Simulation summary

Crystal	Space group	Functional	Result
Ta5Pt3	Cmmm	PET-MAD-S 1.6 (machine-learned potential)	unit cell volume 267.9 Å³; number of formula units Z 2; volume per atom 16.74 Å³
LiGd2RuO6	P21/c	DFT (r2SCAN)	unit cell volume 230.6 Å³; number of atoms in the cell 20